Computed values

r²SCAN+rVV10 run on LiSrAl2 (Cmcm) finished: cell volume V = 378.1 Å³, number of atoms in the cell = 16